Computed values

We ran r²SCAN on Al3GaP2Bi2 [C2] and found that its unit-cell volume is 408.5 Å³ and its number of formula units Z is 2.
When wurtzite SiGe is calculated with optB88-vdW, the unit cell volume is 88.42 Å³ and the number of formula units Z is 2.
We ran PET-OMat-S (machine-learned potential) on Pb2CdTe3 [P-3m1] and found that its unit cell volume (Z = 1) is 199.1 Å³ and its volume per atom is 33.18 Å³.
We ran r²SCAN on Co2 Ga3 Mn1 [P4/mmm] and found that its unit cell volume (6 atoms) is 74.40 Å³.
We ran GGA-PBEsol on Ge1 Sn4 Te5 [I4] and found that its unit cell volume is 599.2 Å³, its number of formula units Z is 2 and its volume per atom is 29.96 Å³.
We ran GGA-PBE on F6 Ga1 Y1 [R-3] and found that its unit cell volume (hexagonal axes, 24 atoms) is 405.8 Å³ and its volume per atom is 16.91 Å³.
When Li1 Na2 O4 Sb1 [P-6m2] is calculated with GGA-PBEsol, the unit cell volume is 104.4 Å³ and the number of atoms in the cell is 8.
We ran HSE06+D3 on forsterite (magnesium orthosilicate) [Pnma] and found that its conventional cell volume (28 atoms) is 280.8 Å³ and its volume per atom is 10.03 Å³.
We ran r²SCAN0+SOC on Al5 In2 Sb7 [R3m] and found that its unit cell volume (hexagonal axes, 42 atoms) is 1279 Å³ and its volume per atom is 30.44 Å³.
When As1 Fe2 Nb2 Sb1 [P-4m2] is calculated with revTPSS, the unit-cell volume is 96.94 Å³ and the number of formula units Z is 1.
We ran PET-OMAD-S (machine-learned potential) on Rh1 Ti5 [P4/mmm] and found that its cell volume is 94.70 Å³ and its number of formula units Z is 1.
When CsTiCl3 [Pm-3m] is calculated with SevenNet-l3i5 (machine-learned potential) (remark: not the ground state), the volume of the conventional unit cell (Z = 1) is 131.4 Å³.
We ran r²SCAN+rVV10 on Co1 Hf1 S3 [Pnma] and found that its conventional cell volume is 405.0 Å³ and its number of formula units Z is 4.
We ran r²SCAN+U on Co7 Nb8 O48 Sc1 Sr16 [Fm-3m] and found that its unit-cell volume (320 atoms) is 3814 Å³.
We ran r²SCAN on Sr8Ni7H24 [I4/mmm] and found that its volume of the conventional unit cell (Z = 2) is 797.2 Å³.
When Al4 Au1 Ca2 Pt5 [Cmmm] is calculated with HSE06, the cell volume V (Z = 2) is 430.1 Å³.
When B3 In4 P6 Sb1 [R3m] is calculated with GGA-PBEsol, the volume of the unit cell (hexagonal axes) is 845.8 Å³ and the number of atoms in the cell is 42.
We ran r²SCAN+D3(BJ) on K1 S1 Se2 Sn1 [P-1] and found that its cell volume (Z = 2) is 295.3 Å³.
When beta-indium monoselenide is calculated with HSE06+D3, the unit-cell volume is 241.7 Å³ and the number of atoms in the cell is 8.
We ran r²SCAN on Cd1 Pb3 S3 Te1 [Pmmm] and found that its volume of the unit cell is 219.2 Å³ and its number of formula units Z is 1.
We ran r²SCAN+rVV10 on Rh1 Te5 Y6 [C2/m] and found that its unit-cell volume is 693.8 Å³ and its number of atoms in the cell is 24.
We ran r²SCAN+rVV10 on Hf1 Ir1 Zr1 [Fmmm] and found that its volume of the unit cell (24 atoms) is 477.4 Å³.
When rhombohedral Bi2Te3 [R-3m] is calculated with r²SCAN, the volume of the conventional unit cell (hexagonal axes, Z = 3) is 547.4 Å³.
When C1 I2 La2 [P2/m] is calculated with r²SCAN+rVV10, the unit cell volume is 338.2 Å³, the number of atoms in the cell is 10 and the volume per atom is 33.82 Å³.